Pt3Ge2Si2 in C2/m
functional: r2SCAN
remark: metallic, and in good metals electrons carry most of the heat
B/G ratio: 2.51
longitudinal speed of sound: 4.62 km s⁻¹
transverse elastic wave velocity vt: 2.36 km s⁻¹
mean sound velocity vm: 2.64 km s⁻¹
T_Debye: 309 K
minimum lattice thermal conductivity: 0.80 W/(m K)

(101)-oriented NbGa surface in I41/amd, film thickness 10.7 Å
functional: HSE06
N(E) within ~0.2 eV of EF: 0.357 states/eV per atom

BaAu4Al8Ge in P4mm
functional: r2SCAN
reflectance dip wavelength: 580 nm
reflectivity at the dip wavelength: 35 %

BeGeAs2 in I-42d
functional: Boltzmann equation in r²SCAN
off-diagonal share of the lattice thermal conductivity at 300 K from r2SCAN Boltzmann transport: 0.30 %
ratio of κL in the most conductive direction to that in the least conductive at 300 K (Boltzmann transport, r²SCAN): 1.03
minimum over directions of the lattice thermal conductivity κl at 300 K from r2SCAN Boltzmann transport: 45.17 W/(m K)
mean relative phonon linewidth at 300 K (BTE, r2SCAN): 0.24 %
r2SCAN BTE lattice thermal conductivity at 300 K, averaged over x, y and z: 46.10 W/(m K)

La2Pd3CuSi4 in P-4m2
functional: r2SCAN
principal component of the electric field gradient at the lanthanum site: 4.46 ×10²¹ V/m²
EFG asymmetry (La): 0.40
La NQCC (absolute value): 22.2 MHz
highest pure quadrupole resonance frequency of lanthanum: 4.69 MHz
principal component of the electric field gradient at the copper site: -0.83 ×10²¹ V/m²
EFG asymmetry (Cu): 0.00

Ag2HgGeS4 in Pc
functional: HSE06
calculated minimum direct energy gap: 1.56 eV

KMnCrCl5 in C2/c
functional: r²SCAN+U+rVV10
formation energy relative to the convex hull: 50 meV per atom
crystallographic density Dx: 2.60 g/cm^3

GaAsO4 in I41md, temperature: 300 K
functional: r2SCAN
phonon thermal conductivity: 15 W/(m K)
lattice thermal conductivity without isotope scattering: 15 W/(m K)
lattice thermal conductivity κL for 100 nm grains: 9.4 W/(m K)
lattice thermal diffusivity (D_lat): 4.8 mm²/s
constant-volume heat capacity: 3.03 MJ/(m³ K)
heat-capacity-weighted mean anharmonic linewidth relative to frequency (%): 1.6

Mg2ZrS3O in Cm
functional: LDA
electron effective mass m*: 1.91 m₀

Y4RhSe2S in P2/m
functional: r2SCAN
worst-axis ρ0λ: 26.4 ×10⁻¹⁶ Ω m²

MgVO2 in C2/m, neutral vanadium vacancy defect (Va_V), 32-atom supercell, referenced to the pure elements
functional: HSE06
remark: doubtful: it includes the strain energy of another functional's geometry
defect formation energy: 2.45 eV

AlOBr in Pca21
functional: rev-vdW-DF2
V/N: 20.3 Å³ per atom

CsAm2Cl8 in C2/m
functional: r²SCAN+rVV10
saturation magnetization: 0.44 T
spin polarisation at the Fermi level: 100 %

ferroelectric Sn2P2S6
functional: rev-vdW-DF2
E_form: -0.41 eV per atom

ε-Cu3Sn in Pmmn, dilute solid solution of strontium
functional: r2SCAN
remark: it replaces Sn; with a chemical potential of 0.0 eV for the replaced atom
heat of solution with respect to the pure elemental solute: 0.95 eV

CaGeP2O8 in C2/m
functional: r2SCAN
calculated band-gap energy: 5.08 eV